First-principles data

Q: What does PBEsol+DMFT give for AlCu2PdPt2Ti3 (Amm2, #38)?
A: The electronic heat capacity coefficient γ is 27.549 mJ/(mol K²).